With r²SCAN with HSE06 band edges, we obtain for substitutional silver on the zirconium site in monoclinic zirconium dioxide [P2<sub>1</sub>/c, #14] a zero-phonon line for hole capture in charge state -3 of 2.94 eV, an E<sub>rel</sub> (h⁺ capture at q = -3) of 0.92 eV, a mean phonon energy E<sub>ph</sub> for capture of a hole by the -3 charge state of 57 meV, a classical barrier for nonradiative hole capture in charge state -3 of 1.12 eV, a luminescence band maximum for radiative capture of a hole by the defect with charge -3 of 2.02 eV and an emission FWHM at room temperature for hole capture in charge state -3 of 0.60 eV.